First-principles data

| compound | space group | case | theory | κL along c at 300 K (r2SCAN+U, phonon BTE) [W/mK] | enhancement of lattice thermal conductivity by isotopic purification at 300 K (r2SCAN+U) [%] |
|---|---|---|---|---|---|
| Zn2W3O8 | P63mc | temperature: 300 | r²SCAN+U | 6.80 | 1.8 |